DFT results

With r²SCAN+rVV10 shifted to the HSE06 gap, we obtain for LaAuTe2 [Pbcm] a RI at 589 nm (along a) of 4.29, an index of refraction for b-polarized light (589 nm) of 4.31 and a refractive index along the c axis at 589 nm of 4.85.

Calculations on Ba2Ti3Ir4O18 [P21/c] with r²SCAN shifted to the HSE06 gap yield a refractive index at 589 nm at 13° to the c axis of 2.40, an index of refraction for b-polarized light (589 nm) of 2.75 and a 589 nm refractive index along an indicatrix axis inclined at 34° to a of 5.69.

With r²SCAN+rVV10 shifted to the HSE06 gap, we obtain for C13H9N2O3ReS [P-1] a refractive index at 589 nm at 32° to the c axis of 1.91, a 589 nm refractive index along an indicatrix axis inclined at 26° to a of 2.11 and a 589 nm refractive index along an indicatrix axis inclined at 24° to b of 2.26.

With r²SCAN shifted to the HSE06 gap, we obtain for Ba2SrNp3N8 [R3m] a RI at 589 nm (polarization ⊥ c) of 3.40 and a refractive index along the c axis at 589 nm of 2.60.

With r²SCAN shifted to the HSE06 gap, we obtain for Cu2Sc2Ge4O13 [P21/m] a RI at 589 nm (along a) of 1.77, an index of refraction for b-polarized light (589 nm) of 1.77 and a refractive index along c* at a wavelength of 589 nm of 1.86.

Calculations on RaFe2S4 [I4/m] with r²SCAN shifted to the HSE06 gap yield a RI at 589 nm (polarization ⊥ c) of 2.74 and a refractive index along the c axis at 589 nm of 3.14.

With r²SCAN shifted to the HSE06 gap, we obtain for Ba2CuHgO4 [P4/mmm] a RI at 589 nm (polarization ⊥ c) of 2.71 and a refractive index along the c axis at 589 nm of 2.33.

With r²SCAN+rVV10 shifted to the HSE06 gap, we obtain for CdIBr [P3m1] a RI at 589 nm (polarization ⊥ c) of 2.24 and a refractive index along the c axis at 589 nm of 2.19.